Computed values

Al on Si's site in GeSiS4 (space group I-4) (in the growth that favours it most) was studied in r2SCAN with HSE06 band edges (remark: further charges may be stable), where its E_form at the VBM (q = +1) equals 1.00 eV, its E_form at the VBM (q = 0) equals 1.24 eV and its E_form at the VBM (q = -1) equals 2.14 eV.

ordered Mg₀.₄Hg₀.₆Se₀.₆Te₀.₄ (space group R3m, No. 160) (+3% isotropic strain within the (0001) plane) was studied in GGA-PBEsol, where its lowest zone-center optical phonon frequency (negative if imaginary) equals 17.12 1/cm.

Within r2SCAN meta-GGA, BeLi₂SiO₄ (space group C222₁, No. 20) is found to have an electron Fröhlich parameter αe of 2.01, a stabilisation energy of the electron polaron of 206 meV, a polaron-renormalized electron effective mass of 0.85 m₀, a hole Fröhlich coupling constant of 4.25, a hole polaron binding energy of 454 meV and a polaron mass for holes of 7.7 m₀.

Within r2SCAN+rVV10, LuSBr (space group Pmmn, No. 59) (T = 600 K) is found to have a lattice thermal conductivity κL in the a direction of 3.0 W/(m K), a b-direction phonon thermal conductivity kph of 2.6 W/(m K) and a κ_lat (c axis) of 0.33 W/(m K).

the barium tin telluride Ba₂SnTe₄ (space group P2₁/c, No. 14) was studied in r2SCAN+rVV10, where its electron effective mass me* at 20° from the (001) normal equals 0.51 m₀, its effective mass of electrons along the crystallographic b axis equals 0.66 m₀ and its effective mass of electrons at an angle of 20° to the crystallographic a axis equals 2.2 m₀.

Within HSE06 hybrid DFT, a N dopant on an O site paired with a Be dopant on a Ga site (N_O–Be_Ga) in beta-Ga₂O₃ (remark: Be_Ga–N_O(+4) has rearranged away from the named sites; Be_Ga–N_O(+4) may not be converged; the host may rearrange around Be_Ga–N_O(+4)) is found to have a total magnetic moment in charge state +4 of 0 Bohr magnetons.

Within r2SCAN+rVV10, the potassium bismuth mercury bromide KBiHg₂Br₈ (space group P-1, No. 2) is found to have an energy above the ground-state hull of 49 meV per atom, an atomization energy per atom of 2.24 eV/atom, a ρ of 5.27 g cm⁻³ and a formation enthalpy with spin-orbit coupling of -0.806 eV/atom.

Y₂BiO₂(001) (I4/mmm) on Cu₂ZnSnSe₄(100) (I-4) was studied in r2SCAN+rVV10 with HSE06 band edges (remark: this method failed a lab check: a barrier's change between two metals on one substrate), where its electron Schottky barrier equals 0.47 eV and its hole Schottky barrier equals 0.29 eV.

the magnesium mercury tungsten selenide Mg₃Hg₁₂WSe₁₆ (space group I-43m, No. 217) was studied in r2SCAN+rVV10, where its E_f equals -0.36 eV/atom.

Within r2SCAN with HSE06 band edges, Sr on Ag's site in AgZnPS4 (space group Pna21) is found to have a FWHM at 300 K of the luminescence from hole capture by a centre of charge -1 of 0.46 eV.

Within HSE06 hybrid DFT, the lithium barium actinium oxide LiBaAcO₃ (space group Cmcm, No. 63) is found to have a theoretical smallest direct band-gap energy Eg,dir of 4.58 eV, a theoretical Eg (with SOC) of 4.01 eV and a theoretical min. direct gap (incl. SOC) of 4.40 eV.

ScNb₂Mn₃ intermetallic (space group P4/mmm, No. 123) was studied in r2SCAN meta-GGA, where its magnetization equals 0.73 T and its spin polarization of the density of states at the Fermi level equals -22 %.

Hole transport in yttrium tantalum oxide Y₃TaO₇ (space group P-1, No. 2) was studied in HSE06 with spin–orbit coupling, where its thermopower at 900 K for a doping level of 1e+18 cm⁻³ equals 824 μV/K, its thermopower at 900 K for a doping level of 1e+19 cm⁻³ equals 626 μV/K, its thermopower at 900 K for a doping level of 1e+20 cm⁻³ equals 428 μV/K and its thermopower at 900 K for a doping level of 1e+21 cm⁻³ equals 232 μV/K.

SrHg2CdF8 (space group I-4m2) was studied in r2SCAN meta-GGA, where its atomic volume equals 14.4 Å³ per atom.

the sodium copper oxide NaCuO (space group I4/mmm, No. 139) was studied in r2SCAN+U, where its theoretical smallest direct band-gap energy Eg,dir equals 2.05 eV.

Within r2SCAN meta-GGA, Y₆CO₃N₂ (space group C2/m, No. 12) is found to have a main component Vzz of the EFG tensor at C of 0.26 ×10²¹ V/m², an EFG asymmetry parameter η at the C site of 0.01, a main component Vzz of the EFG tensor at N of 0.76 ×10²¹ V/m², an EFG asymmetry parameter η at the N site of 0.01, an absolute value of eQV_zz/h at the nitrogen nucleus of 0.374 MHz and a highest pure quadrupole resonance frequency of nitrogen of 0.281 MHz.